r2SCAN gives Ni2TaSi (P63/mmc) (remark: the magnetic order is undecided) a net magnetic moment per f.u. of 1.21 μB.
r2SCAN+U gives Mo$_{2}$BeO$_{4}$ (Ima2) a net magnetic moment per f.u. of 0.00 μB.
HSE06 predicts that Al$_{2}$CdCuSi$_{3}$BN$_{8}$ (Pc) has a net magnetic moment per f.u. of 0.00 μB.
PBE predicts that WNiN$_{2}$ (P-6m2) has a net magnetic moment per f.u. of 0.00 μB.